Calculated properties

| compound | method | lattice thermal conductivity along a at 300 K by the Boltzmann equation in r2SCAN [W/(m K)] | lattice thermal conductivity along b at 300 K by the Boltzmann equation in r2SCAN [W/(m K)] | lattice thermal conductivity along c at 300 K by the Boltzmann equation in r2SCAN [W/(m K)] | free path beyond which half of the heat is carried at 300 K by the Boltzmann equation in r2SCAN [nm] | mean lattice thermal conductivity with one isotope of each element at 300 K by the Boltzmann equation in r2SCAN [W/(m K)] | share of the heat-carrying phonons' scattering that is by four-phonon collisions at 300 K by the Boltzmann equation in r2SCAN [%] |
|---|---|---|---|---|---|---|---|
| double perovskite Ba2InO6Sb | DFT (r2SCAN) | 5.17 | 5.17 | 5.17 | 9.2 | 5.18 | 18.6 |